Simulation summary

HSE06 gives Al4Ga3ZnCa2 in P-4m2, no. 115 a cell volume of 200.9 Å³, a number of formula units Z of 1 and a volume per atom of 20.09 Å³.

PET-OMat-S (machine-learned potential) gives PbCd2 in Fm-3m, no. 225 a cell volume (Z = 4) of 368.7 Å³.

SCAN+rVV10 gives InTa3 in Cmmm, no. 65 a unit cell volume of 146.6 Å³ and a number of atoms in the cell of 8.

HSE06 predicts that Cs2Li4UO6 in P-3m1 has a unit cell volume (Z = 1) of 191.5 Å³ and a volume per atom of 14.73 Å³.

PET-OMat-S (machine-learned potential) gives GaCu2Ti in Fm-3m, no. 225 a volume of the conventional unit cell of 217.8 Å³ and a number of formula units Z of 4.

SevenNet-l3i5 (machine-learned potential) gives Cu3PdN in Pm-3m a unit-cell volume of 58.33 Å³, a number of atoms in the cell of 5 and a volume per atom of 11.67 Å³.

r2SCAN gives Mg3B3C3Bi in R3, no. 146 a conventional cell volume (hexagonal axes, Z = 3) of 417.9 Å³.

MS2 gives Au in C2/m a volume of the conventional unit cell of 101.5 Å³, a number of atoms in the cell of 6 and a volume per atom of 16.91 Å³.